First-principles data

| Crystal | Space group | Functional | Onset of opposite-spin states below the top of the valence band [eV] | Opposite-spin conduction band edge above the CBM [eV] |
|---|---|---|---|---|
| RuNb₃P₆O₂₄ | R3 | r²SCAN | 0.41 | 0.18 |
| CuSr₂F₆ | Pba2 | r2SCAN+U | 0.02 | 3.14 |